## SnZnGePAs [P1], +2% biaxial strain in the (001) plane
PET-OMAD-S (machine-learned potential) results
volume per atom: 22 Å^3/atom

## Al3InSb4 [R3m]
HSE06 results
volume per atom: 31 Å^3/atom

## Zn4CdSe2Te3 [R3m]
Stillinger-Weber (force field) results
volume per atom: 27 Å^3/atom

## SnBaS3 [P2_1/c]
r2SCAN+rVV10 results
volume per atom: 29 Å^3/atom

## FeRhAu [P4/nmm]
r2SCAN results
remark: doubtful: it relaxed to a cell whose proportions differ from the given one's by over 8%
volume per atom: 15 Å^3/atom

## InHfN2 [P4/nmm], 4 + 4 superlattice
PET-OMat-S (machine-learned potential) results
volume per atom: 13 Å^3/atom

## In3Pd2Y3 [P-62m], -2.4% biaxial strain in the (0001) plane
HSEsol results
volume per atom: 22 Å^3/atom

## InHg2Sb5 [Cm]
r2SCAN results
volume per atom: 30 Å^3/atom